{"formula": "GaN", "case": "complex of the N self-interstitial and Sc replacing Ga", "xc": "HSE06 hybrid DFT", "binding energy (positive if they attract) (Fermi level at the valence band's top) [eV]": 0.32, "binding energy (positive if they attract) (Fermi level at mid-gap) [eV]": 0.37, "binding energy (positive if they attract) (Fermi level at the conduction band's bottom) [eV]": 0.97, "binding energy (positive if they attract) (between neutral defects) [eV]": 0.77}
{"formula": "beta-CSi", "case": "complex of O replacing C and B replacing C", "xc": "r2SCAN meta-GGA", "binding energy (positive if they attract) (B_C(-1) + O_C(+2) → B_C–O_C(+1)) [eV]": 1.05}
{"formula": "m-HfO2", "case": "complex of H at an interstitial site and Al replacing Hf", "xc": "PBE0", "binding energy (positive if they attract) (Al_Hf(0) + H_i(+1) → Al_Hf–H_i(+1)) [eV]": 0.41, "binding energy (positive if they attract) (Al_Hf(-1) + H_i(+1) → Al_Hf–H_i(0)) [eV]": 0.79, "binding energy (positive if they attract) (Al_Hf(-1) + H_i(-1) → Al_Hf–H_i(-2)) [eV]": 0.03}
{"formula": "h-BN", "sg": "P6_3/mmc, no. 194", "case": "complex of C replacing N and a B antisite on the N site", "xc": "r2SCAN meta-GGA", "binding energy (positive if they attract) (B_N(0) + C_N(0) → B_N–C_N(0)) [eV]": 0.88, "binding energy (positive if they attract) (B_N(0) + C_N(-1) → B_N–C_N(-1)) [eV]": 0.23, "binding energy (positive if they attract) (B_N(-1) + C_N(-1) → B_N–C_N(-2)) [eV]": -1.11}
{"formula": "monoclinic O2Zr", "case": "complex of Cl replacing O and Ca replacing Zr", "xc": "HSE06 hybrid DFT", "binding energy (positive if they attract) (Fermi level at mid-gap) [eV]": 0.95, "binding energy (positive if they attract) (Fermi level at the conduction band's bottom) [eV]": 0.65}
{"formula": "α-quartz O2Si", "case": "complex of Zr replacing Si and Mg replacing Si", "xc": "PBE0", "binding energy (positive if they attract) (Mg_Si(-2) + Zr_Si(0) → Mg_Si–Zr_Si(-2)) [eV]": -0.01}
{"formula": "AsGa", "case": "complex of Si replacing Ga and C replacing As", "xc": "HSE06 hybrid DFT", "binding energy (positive if they attract) (C_As(-1) + Si_Ga(+1) → C_As–Si_Ga(0)) [eV]": 0.46}
{"formula": "rutile SnO2", "sg": "P42/mnm", "case": "In on Sn's site next to N on O's site", "xc": "PBE0", "remark": "In_Sn–N_O(+4) may not be converged; N_O(+4) may not be converged; the host may rearrange around N_O(+4)", "binding energy (positive if they attract) (In_Sn(0) + N_O(+4) → In_Sn–N_O(+4)) [eV]": 3.32}
{"formula": "wurtzite ZnO", "sg": "P63mc", "case": "Mg on Zn's site next to Sn on Zn's site", "xc": "r2SCAN meta-GGA", "binding energy (positive if they attract) (Mg_Zn(0) + Sn_Zn(+2) → Mg_Zn–Sn_Zn(+2)) [eV]": -0.01, "binding energy (positive if they attract) (Mg_Zn(0) + Sn_Zn(+1) → Mg_Zn–Sn_Zn(+1)) [eV]": -0.03}
{"formula": "HfO4Zr", "sg": "Pc, no. 7", "case": "complex of Sr replacing Hf and Sc replacing Hf, ordered mixed crystal", "xc": "PBE0", "remark": "the host may rearrange around Sc_Hf–Sr_Hf(+1); the host may rearrange around Sr_Hf(+1)", "binding energy (positive if they attract) (Sc_Hf(0) + Sr_Hf(+1) → Sc_Hf–Sr_Hf(+1)) [eV]": 0.68}
{"formula": "AlN", "case": "complex of S replacing N and Mg replacing Al", "xc": "HSE06 hybrid DFT", "binding energy (positive if they attract) (Mg_Al(0) + S_N(+1) → Mg_Al–S_N(+1)) [eV]": 0.35, "binding energy (positive if they attract) (Mg_Al(-1) + S_N(+1) → Mg_Al–S_N(0)) [eV]": 0.74}
{"formula": "cubic O3Sc2", "case": "complex of N replacing O and F replacing O", "xc": "r2SCAN meta-GGA", "remark": "the host may rearrange around F_O–N_O(+5)", "binding energy (positive if they attract) (F_O(+1) + N_O(+4) → F_O–N_O(+5)) [eV]": -1.00}
{"formula": "cubic Y2O3", "sg": "Ia-3", "case": "Si on Y's site next to Si on Y's site", "xc": "HSE06 hybrid DFT", "remark": "the host may rearrange around Si_Y–Si_Y(-2); some electrons of Si_Y(-2) may be the host's own", "binding energy (positive if they attract) (Fermi level at the conduction band's bottom) [eV]": 0.30}
{"formula": "Ge", "case": "complex of a substitutional Si atom and a substitutional Sb atom", "xc": "r2SCAN meta-GGA", "binding energy (positive if they attract) (Sb_Ge(+1) + Si_Ge(0) → Sb_Ge–Si_Ge(+1)) [eV]": -0.01}
{"formula": "sinoite (N2OSi2)", "case": "complex of H at an interstitial site and an O-site vacancy", "xc": "HSE06 hybrid DFT", "binding energy (positive if they attract) (v_O(0) + H_i(-1) → v_O–H_i(-1)) [eV]": 0.96, "binding energy (positive if they attract) (v_O(-1) + H_i(-1) → v_O–H_i(-2)) [eV]": 0.24}
{"formula": "GaInO4Zn", "sg": "P2/m, no. 10", "case": "complex of an In-site vacancy and Mg replacing Zn, ordered mixed crystal", "xc": "HSE06 hybrid DFT", "remark": "the host may rearrange around Mg_Zn–v_In(0); Mg_Zn–v_In can rearrange into a lower defect; the host may rearrange around v_In(0)", "binding energy (positive if they attract) (Mg_Zn(0) + v_In(0) → Mg_Zn–v_In(0)) [eV]": -0.25}